- ZnSrOS (P6_3mc): BLYP (remark: doubtful: it includes the strain energy of another functional's geometry) formation energy -2.05 eV/atom
- Cd5ZnS2Te4 (P3m1): PET-OMat-S+D3(BJ) (machine-learned potential) formation energy -0.44 eV/atom
- CeScCdH7 (C2/m): r2SCAN formation energy -0.40 eV/atom
- MoNbRbO6 (P3): r2SCAN formation energy -2.45 eV/atom